Simulation summary

Calculations on triclinic Al5Ag (P-1) with EAM (force field) yield a unit cell volume (6 atoms) of 99.90 Å³ and a volume per atom of 16.65 Å³.

With r2SCAN, we obtain for monoclinic V8Ta6Ge3C10As3 (Pm) a unit cell volume (30 atoms) of 363.9 Å³.